## strontium thioaluminate in Cccm
r²SCAN results
nearest neighbours (Al–S): 2.24 Å
nearest neighbours (Sr–S): 3.13 Å

## Mg3Au12Ga in P4/mmm
r²SCAN results
nearest neighbours (Mg–Au): 2.89 Å
nearest neighbours (Au–Au): 2.90 Å
nearest neighbours (Au–Ga): 2.90 Å

## LaMg2GaGe in I4mm
r²SCAN results
nearest neighbours (Ga–Ge): 2.50 Å
nearest neighbours (Mg–Ga): 2.74 Å
nearest neighbours (La–Ge): 3.34 Å

## CaCu9In2 in R-3m
r²SCAN results
nearest neighbours (Cu–Cu): 2.46 Å
nearest neighbours (Cu–In): 2.85 Å
nearest neighbours (Ca–Cu): 2.90 Å

## colusite Cu13Ge3MoS16
r²SCAN results
nearest neighbours (Ge–S): 2.25 Å
nearest neighbours (Cu–S): 2.26 Å
nearest neighbours (Mo–S): 2.27 Å

## barium hexafluoroarsenate in Pm-3m
r²SCAN results
nearest neighbours (As–F): 1.70 Å
nearest neighbours (Ba–F): 2.75 Å

## La3Ni2Zn in P21/c
r²SCAN results
nearest neighbours (Ni–Zn): 2.58 Å
nearest neighbours (La–Ni): 2.68 Å

## Li2CaIn in Fm-3m
r²SCAN results
nearest neighbours (Li–Ca): 3.06 Å
nearest neighbours (Li–In): 3.06 Å

## Sr2LaMn3O9 in C2/c
r2SCAN+U results
nearest neighbours (Mn–O): 1.89 Å
nearest neighbours (La–O): 2.53 Å
nearest neighbours (Sr–O): 2.56 Å

## Ti4Rh3Pt2 in C2/m
r²SCAN results
nearest neighbours (Ti–Rh): 2.48 Å
nearest neighbours (Ti–Pt): 2.65 Å

## CsIn2PuI6 in P1
r2SCAN+rVV10 results
nearest neighbours (Pu–I): 3.06 Å
nearest neighbours (In–I): 3.28 Å
nearest neighbours (Cs–I): 3.73 Å

## Sc2Pt5Al in Pbam
r²SCAN results
nearest neighbours (Pt–Al): 2.60 Å
nearest neighbours (Sc–Pt): 2.74 Å

## Ba4HfRu3O12 in R-3m
r²SCAN results
nearest neighbours (Ru–O): 1.99 Å
nearest neighbours (Hf–O): 2.07 Å
nearest neighbours (Ba–O): 2.82 Å

## NaAmO2 in I41/amd
r²SCAN results
nearest neighbours (Am–O): 2.34 Å
nearest neighbours (Na–O): 2.38 Å

## InV4Se8 in F-43m
r²SCAN results
nearest neighbours (V–Se): 2.47 Å
nearest neighbours (In–Se): 2.56 Å

## Ba4Cu2Sc2O9 in Fmmm
r2SCAN+U results
nearest neighbours (Cu–O): 1.82 Å
nearest neighbours (Sc–O): 2.06 Å
nearest neighbours (Ba–O): 2.68 Å

## KLaTeS in R3m
r2SCAN+rVV10 results
nearest neighbours (La–S): 2.93 Å
nearest neighbours (La–Te): 3.21 Å
nearest neighbours (K–S): 3.32 Å

## Cs2NaNdBr6 in Fm-3m
r2SCAN+rVV10 results
nearest neighbours (Na–Br): 2.83 Å
nearest neighbours (Nd–Br): 2.86 Å
nearest neighbours (Cs–Br): 4.02 Å

## BaYb(CN2)Cl2 in Cm
r²SCAN results
nearest neighbours (C–N): 1.23 Å
nearest neighbours (Yb–N): 2.46 Å
nearest neighbours (Ba–N): 2.73 Å
nearest neighbours (Yb–Cl): 2.85 Å

## YCu4Co3O12 in Im-3
r2SCAN+U results
nearest neighbours (Co–O): 1.86 Å
nearest neighbours (Cu–O): 1.94 Å
nearest neighbours (Y–O): 2.56 Å

## Rb2CuScCl6 in Fm-3m
r2SCAN+rVV10 results
nearest neighbours (Sc–Cl): 2.48 Å
nearest neighbours (Cu–Cl): 2.50 Å
nearest neighbours (Rb–Cl): 3.52 Å

## MoPd4Au in Pmmm
r²SCAN results
nearest neighbours (Pd–Pd): 2.65 Å
nearest neighbours (Mo–Pd): 2.66 Å
nearest neighbours (Au–Au): 2.78 Å

## Tl2BaNbBr8 in P2/m
r2SCAN+rVV10 results
nearest neighbours (Nb–Br): 2.50 Å
nearest neighbours (Tl–Br): 3.13 Å
nearest neighbours (Ba–Br): 3.21 Å

## C16H11AgF2N3O2P in P-1
r2SCAN+rVV10 results
nearest neighbours (C–H): 1.08 Å
nearest neighbours (C–N): 1.15 Å
nearest neighbours (C–C): 1.22 Å
nearest neighbours (P–O): 1.47 Å
nearest neighbours (P–F): 1.58 Å
nearest neighbours (Ag–N): 2.16 Å

## Mn2Pd3Pt in Cmmm
r²SCAN results
nearest neighbours (Mn–Pd): 2.70 Å
nearest neighbours (Mn–Pt): 2.74 Å
nearest neighbours (Pd–Pd): 2.74 Å

## LaRh2P2 in P4/nmm
r²SCAN results
nearest neighbours (Rh–P): 2.35 Å
nearest neighbours (La–P): 3.13 Å

## Y5Ni6In11 in Cmmm
r²SCAN results
nearest neighbours (Ni–Ni): 2.42 Å
nearest neighbours (Ni–In): 2.55 Å
nearest neighbours (Y–Ni): 2.81 Å

## calcium borohydride diammoniate in Pbcn
r2SCAN+rVV10 results
nearest neighbours (N–H): 1.02 Å
nearest neighbours (B–H): 1.22 Å
nearest neighbours (Ca–H): 2.37 Å

## K3Mo2Br9 in P63/m
r2SCAN+U+rVV10 results
nearest neighbours (Mo–Br): 2.56 Å
nearest neighbours (K–Br): 3.33 Å

## manganic sulfate in C2/c
r2SCAN+U results
nearest neighbours (S–O): 1.42 Å
nearest neighbours (Mn–O): 1.91 Å

## TiTaMo in C2/m
r²SCAN results
nearest neighbours (Mo–Mo): 2.69 Å
nearest neighbours (Ti–Mo): 2.70 Å
nearest neighbours (Ta–Mo): 2.73 Å

## CaRh2Al8 in Pbam
r²SCAN results
nearest neighbours (Rh–Al): 2.37 Å
nearest neighbours (Ca–Al): 3.15 Å